First-principles data

BaVF$_{7}$ [P2$_{1}$/m] by r²SCAN => vib. entropy (50 K) 29.7 J/(mol K), vib. entropy (100 K) 78.3 J/(mol K), vib. entropy (200 K) 162.9 J/(mol K), vib. entropy (298 K) 230.4 J/(mol K), vib. entropy (600 K) 369.9 J/(mol K), vib. entropy (1000 K) 480.6 J/(mol K)
CoAs2O6 [P-31m] by r2SCAN+U => vib. entropy (50 K) 4.5 J/(mol K), vib. entropy (100 K) 24.3 J/(mol K), vib. entropy (200 K) 77.4 J/(mol K), vib. entropy (298 K) 129.6 J/(mol K), vib. entropy (600 K) 255.6 J/(mol K), vib. entropy (1000 K) 362.7 J/(mol K)
LiGaSi [F-43m] by r²SCAN => vib. entropy (50 K) 4.8 J/(mol K), vib. entropy (100 K) 18.3 J/(mol K), vib. entropy (200 K) 48.6 J/(mol K), vib. entropy (298 K) 72.9 J/(mol K), vib. entropy (600 K) 121.2 J/(mol K), vib. entropy (1000 K) 158.7 J/(mol K)
ScNi$_{4}$Au [F-43m] by r²SCAN => vib. entropy (50 K) 16.2 J/(mol K), vib. entropy (100 K) 59.4 J/(mol K), vib. entropy (200 K) 136.8 J/(mol K), vib. entropy (298 K) 190.8 J/(mol K), vib. entropy (600 K) 291.6 J/(mol K), vib. entropy (1000 K) 367.2 J/(mol K)
SrScO(BO$_{3}$) [Pnma] by r²SCAN => vib. entropy (50 K) 6.3 J/(mol K), vib. entropy (100 K) 28.0 J/(mol K), vib. entropy (200 K) 79.1 J/(mol K), vib. entropy (298 K) 122.5 J/(mol K), vib. entropy (600 K) 219.8 J/(mol K), vib. entropy (1000 K) 301.7 J/(mol K)
MgMnO$_{2}$ [R-3m] by r2SCAN+U => vib. entropy (50 K) 2.0 J/(mol K), vib. entropy (100 K) 12.4 J/(mol K), vib. entropy (200 K) 44.0 J/(mol K), vib. entropy (298 K) 72.8 J/(mol K), vib. entropy (600 K) 134.4 J/(mol K), vib. entropy (1000 K) 183.6 J/(mol K)
rock-salt TbN by r²SCAN => vib. entropy (50 K) 3.8 J/(mol K), vib. entropy (100 K) 14.4 J/(mol K), vib. entropy (200 K) 34.6 J/(mol K), vib. entropy (298 K) 50.4 J/(mol K), vib. entropy (600 K) 82.2 J/(mol K), vib. entropy (1000 K) 107.0 J/(mol K)
Mg$_{2}$ScMoO$_{6}$ [P1] by r2SCAN+U => vib. entropy (50 K) 4 J/(mol K), vib. entropy (100 K) 27 J/(mol K), vib. entropy (200 K) 96 J/(mol K), vib. entropy (298 K) 162 J/(mol K), vib. entropy (600 K) 310 J/(mol K), vib. entropy (1000 K) 431 J/(mol K)